| Formula | Space group | Method | Extinction coefficient at 193 nm |
|---|---|---|---|
| K<sub>3</sub>Zn<sub>2</sub>F<sub>7</sub> | I4/mmm | G0W0+BSE | 0.000 |